Computed values

We ran TM on Pd2Mo [I4/mmm, no. 139] and found that its unit cell volume (Z = 2) is 89.83 Å³.

When TlGeSe3 [P1, no. 1] is calculated with r2SCAN meta-GGA, the cell volume (Z = 2) is 295.7 Å³.

When ordered Ta0.75Nb0.25AsP [P1, no. 1] is calculated with PET-MAD-S 1.6 (machine-learned potential), the unit cell volume (12 atoms) is 204.8 Å³.

We ran HSE06 hybrid DFT on Cd5ZnS4TeSe [Pm] and found that its unit cell volume (Z = 1) is 318.4 Å³.

We ran r2SCAN meta-GGA on Mn4ZnO8 [R-3m, no. 166] and found that its conventional cell volume (hexagonal axes, Z = 3) is 431.7 Å³.

We ran r2SCAN meta-GGA on SnGaTi [Fddd, no. 70] and found that its cell volume V is 994.6 Å³ and its number of atoms in the cell is 48.

We ran GGA-PBEsol on bcc columbium and found that its unit cell volume is 34.93 Å³ and its number of atoms in the cell is 2.

When SrCa3Au8Al4 [Imm2] is calculated with PET-OMat-S (machine-learned potential), the volume of the conventional unit cell is 712.6 Å³ and the number of formula units Z is 2.